First-principles data

| crystal | symmetry | system | theory | remark | net magnetic moment [μB per atom] |
|---|---|---|---|---|---|
| CuNa4O3 | #9 | - | r2SCAN+U | - | 0.12 |
| CoFe3Ta2 | #166 | spin-parallel state | PBEsol | doubtful | 0.49 |